Computed values

Ta2VRu5 (Pbam, No. 55) | r2SCAN | Drude plasma frequency: 3.27 eV | root-mean-square Fermi velocity: 4.14 ×10⁵ m/s | figure of merit ρ_0λ: 20.6 ×10⁻¹⁶ Ω m² | minimum plasma frequency: 2.73 eV | largest principal plasma frequency: 3.51 eV | best-axis ρλ: 17.9 ×10⁻¹⁶ Ω m²
InAl3N3As (R3m) | MACE-MPA-0 (machine-learned potential) | lowest zone-center optical phonon frequency (negative if imaginary): 68.06 cm⁻¹